FrBaF3 (space group R3c, no. 161) | DFT-PBEsol | unit cell volume (hexagonal axes): 742.2 Å³ | number of atoms in the cell: 30